{"formula": "ZnAs2F8", "sg": "C2/c", "xc": "hybrid DFT (HSE06)", "computed energy band gap of an isolated layer [eV]": 6.67}
{"formula": "trigonal TaZr2S6", "sg": "P-3m1, trigonal", "case": "constrained to the TaZr2Se6 lattice", "xc": "r2SCAN+D3(BJ)", "remark": "without LO-TO splitting", "maximum zone-center phonon frequency (no LO-TO splitting) [1/cm]": 346}
{"formula": "monoclinic Ba3Bi2(PO4)4", "sg": "C2/c, monoclinic", "case": "Va_O, Wyckoff site 8f, x = 0.07, y = 0.32, z = 0.4, optimal growth conditions for forming this defect", "xc": "r2SCAN with HSE06 band edges", "remark": "further charges may be stable", "formation energy at the VBM for charge state +2 [eV]": -4.07, "formation energy at the VBM for charge state +1 [eV]": -0.38, "formation energy at the VBM for charge state 0 [eV]": 2.10}
{"formula": "Zn1.8Mg0.2PN3", "sg": "Cmc21", "case": "random alloy", "xc": "DFT (r2SCAN)", "alloy mixing energy E_mix [meV atom⁻¹]": 0.2, "enthalpic interaction parameter [eV per shared site]": 0.006, "ρ_calc [g/cm³]": 5.16, "unit-cell volume increase over the Vegard value [%]": 0.0}